| crystal | space group | functional | average interband dielectric loss factor ε″ over the 800–2500 nm band |
|---|---|---|---|
| TiPt12Ga3 | P4/mmm | r²SCAN | 30 |
| Nb5Ru6Pd | Immm | r²SCAN | 42 |
| Hf4CuGe4 | C2/m | r²SCAN | 28 |
| C40 NbSi2 | P6222 | r²SCAN | 15 |
| Ag2Au8Al | C2/m | r²SCAN | 35 |
| Pd3Cu2Zn | P4/mmm | r²SCAN | 26 |
| Zr3Ir2PdZn2Al | Amm2 | r²SCAN | 40 |
| Cu2Ag3Au8 | P2/m | r²SCAN | 36 |
| Au2In3Al | P-4m2 | r²SCAN | 22 |
| Ba3Cu2Sn4 | C2/m | r²SCAN | 17 |
| NiRh5Ga4 | P4/mmm | r²SCAN | 27 |
| Li2AuSn | F-43m | r²SCAN | 10 |